DFT results

Calculations on C₁₆H₁₁NO₂ (space group P1̄) with r2SCAN+rVV10 yield a formation enthalpy of -0.12 eV/atom.
Calculations on FeNbO₄ (space group Pna2₁) with r2SCAN+U yield a formation enthalpy of -2.45 eV/atom.
Calculations on Sc₂ZnN (space group P6₃/mmc) with DFT (PBEsol) yield a formation enthalpy of -1.09 eV/atom.
With r2SCAN+U, we obtain for NaPb2PuO6 (space group R3) a formation enthalpy of -1.87 eV/atom.
With DFT-LDA, we obtain for ordered CdS₀.₂₅Se₀.₂₅Te₀.₅ (space group P4̄2m) a formation enthalpy of -0.46 eV/atom.
Calculations on ordered PbSe₀.₅Te₀.₅ (space group Pmn2₁) with DFT-LDA yield a formation enthalpy of -0.42 eV/atom.
Calculations on Ca₂AlSi (space group Amm2) with SG4 (remark: doubtful: it includes the strain energy of another functional's geometry) yield a formation enthalpy of -0.40 eV/atom.
With r2SCAN+SOC, we obtain for Ca₂AgAu₄Sb₃ (space group P4̄m2) a formation enthalpy of -0.48 eV/atom.
Calculations on La2RuAlO6 (space group R-3) with r2SCAN meta-GGA yield a formation enthalpy of -3.03 eV/atom.
Calculations on Sr₂Rh₃CuGa₄ (space group P4̄m2) with r2SCAN meta-GGA yield a formation enthalpy of -0.60 eV/atom.
With r2SCAN meta-GGA, we obtain for ordered Hf₀.₅Zr₀.₅PtSn (space group Pm) a formation enthalpy of -1.12 eV/atom.
Calculations on Li₃TbY₂Se₆ (space group C2/m) with r2SCAN meta-GGA yield a formation enthalpy of -1.96 eV/atom.
Calculations on RbFeO₂ (space group P4₂/mnm) with r2SCAN+U yield a formation enthalpy of -1.67 eV/atom.
With r2SCAN meta-GGA, we obtain for BaHfGe₂O₇ (space group C2) a formation enthalpy of -2.63 eV/atom.
With HSE06 hybrid DFT, we obtain for HfPb₂ (space group P4/nmm) a formation enthalpy of 0.19 eV/atom.
With r2SCAN+rVV10, we obtain for TaO₂Br (space group Cmcm) a formation enthalpy of -2.53 eV/atom.
Calculations on L21 Ru₂TiSi with r2SCANh yield a formation enthalpy of -1.11 eV/atom.
With r2SCAN meta-GGA, we obtain for ordered Mg₀.₂₅Cd₀.₅Hg₀.₂₅S (space group I4̄2m) a formation enthalpy of -0.88 eV/atom.
Measurements on SrCO3 (Pnma) find a formation enthalpy of -291.9 kcal/mol (strontianite, 298 K). Calculations on aragonite-type SrCO₃ with MS2 yield a formation enthalpy of -2.32 eV/atom.
Calculations on La₅AgS₈ (space group I4̄) with SevenNet-l3i5 (machine-learned potential) yield a formation enthalpy of -1.96 eV/atom.
Calculations on Ba₂MnZn₂As₂O₂ (space group I4/mmm) (moments aligned ferromagnetically) with r2SCAN meta-GGA (remark: doubtful: it includes the strain energy of another functional's geometry) yield a formation enthalpy of -1.57 eV/atom.
Calculations on IrMgIn₃ (space group Pm3̄m) with DFT (PBEsol) yield a formation enthalpy of 0.07 eV/atom.
Calculations on InSb₃S₃Te₃ (space group Pm) with r2SCAN+D3(BJ) yield a formation enthalpy of -0.29 eV/atom.
With r2SCAN meta-GGA, we obtain for LaAcPa₂O₈ (space group I4̄m2) a formation enthalpy of -3.92 eV/atom.